First-principles data

At the r2SCAN level, AlReFe2 [P4/mmm] shows a bulk modulus B_0 of 185 GPa.
According to r2SCAN, In2IrBa [Cmcm] has a (1/ρ)(dρ/dT) at 300 K of 0.34 % per K, an electrical resistivity at 77 K of 7.7 μΩ·cm, a resistivity of a 8 nm nanowire along the most favorable of the three axes at 300 K of 41 μΩ·cm, a current-weighted electron mean free path at 300 K of 6.5 nm, a transport relaxation time τ_tr (Drude model, 300 K) of 10 fs and a carrier thermal conductivity at 300 K according to the Wiedemann–Franz law of 20 W/m-K.
According to r2SCAN, Ta2Eu4Na2K2O13 [C2/c] has an occupation n_5d per Ta atom of 2.5, a tantalum 5d band centre (filled states only, valence band top at zero) of -4.01 eV, an occupation n_2p per O atom of 4.9 and an oxygen 2p band centre (filled states only, valence band top at zero) of -2.50 eV.
At the r2SCAN level, AlAg2AsS4 [P1] (remark: signs depend on the cell's orientation) shows a piezoelectric constant e31 of -0.20 C m⁻², a piezoelectric constant e32 of -0.10 C m⁻², a piezoelectric constant e33 of -0.28 C m⁻², a piezoelectric constant e34 of 0.06 C m⁻², a piezoelectric constant e35 of 0.17 C m⁻² and a piezoelectric constant e36 of -0.04 C m⁻².
According to r2SCAN, Al2IrRhFe2Ti2 [P-4m2] has a modulus of elasticity in shear of 140 GPa, an elastic modulus of 346 GPa, a Poisson's ratio ν of 0.24, a crystallographic density D_x of 8.84 g/cm3, a bulk modulus of 221 GPa and a universal anisotropy index (5G_V/G_R + K_V/K_R − 6) of 0.00.
According to r2SCAN, AgNi2Sc3 [P4/mmm] has a PDOS(E_F) of scandium 3d orbitals per eV per atom of Sc of 0.65, a PDOS(E_F) of nickel 3d orbitals per eV per atom of Ni of 0.45 and a PDOS(E_F) of silver 4d orbitals per eV per atom of Ag of 0.055.
At the r2SCAN level, Al2GeS [I-42d] shows a modulus of elasticity in shear of 38.1 GPa, an elastic modulus of 96.5 GPa, a Poisson's ratio ν of 0.27, a crystallographic density D_x of 3.01 g/cm3, a bulk modulus of 68.9 GPa and a universal anisotropy index (5G_V/G_R + K_V/K_R − 6) of 0.68.
At the r²SCAN+D3(BJ) level, ordered W0.25Mo0.75S2 [P-6m2] shows an average volume per atom of 17.9 A^3/atom.
At the r²SCAN+rVV10 with HSE06 band edges level, the Se_Hg defect in Hg3Se2Cl2 [I2_13] (remark: further charges may be stable) shows an unpaired-spin count for q = +2 of 0.00, an unpaired-spin count for q = +1 of 1, an unpaired-spin count for q = 0 of 0.00 and an unpaired-spin count for q = -2 of 0.00.
At the LDA level, Ru2LaSrGe2 [P4mm] shows an average volume per atom of 21.3 A^3/atom.
According to r2SCAN, BaSbAsO6 [P312] has a second-order elastic constant C11 of 235 GPa, a second-order elastic constant C12 of 104 GPa, a second-order elastic constant C13 of 53.6 GPa, a second-order elastic constant C33 of 132 GPa, a second-order elastic constant C44 of 37.8 GPa and a second-order elastic constant C15 of 18.3 GPa.
According to r²SCAN+rVV10, SnLa4SbTe2 [P2/m] has a color coordinate L* of 66, a CIE a* of -3, a b* (CIELAB color) of 2 and a CIELAB chroma C* of 3.
According to r2SCAN, RhLaTeO6 [P-31c] has an occupation n_5s per Te atom of 0.8, a tellurium 5s band centre (filled states only, valence band top at zero) of -10.28 eV, an occupation n_5p per Te atom of 1.2, a tellurium 5p band centre (filled states only, valence band top at zero) of -6.56 eV, an occupation n_2p per O atom of 4.9 and an oxygen 2p band centre (filled states only, valence band top at zero) of -3.75 eV.
According to r²SCAN+SOC, the neutral Va_Ga defect (site 2 of 3) in Ga5In2As2Sb5 [Imm2] (28-atom host supercell, chemical potentials taken from the elemental phases) (remark: doubtful: it includes the strain energy of another functional's geometry) has an E_form of 2.84 eV.
At the r2SCAN level, FrAcF4 [P4/mmm] shows an electron DOS effective mass of 0.49 m0, a N_c at 300 K of 8.6e+18 cm⁻³, an energy offset of the second conduction band from the first of 1.72 eV, a hole effective mass of 2.9 m0, a valence-band density-of-states effective mass of 6.4 m0 and an effective density of states for holes at T = 300 K of 4.1e+20 cm⁻³.
According to r²SCAN with HSE06 band edges, Mg on Sc's site in Y3ScO6 [Cmc21] has an unpaired-spin count for q = +1 of 0.00, an unpaired-spin count for q = 0 of 1 and an unpaired-spin count for q = -1 of 0.00.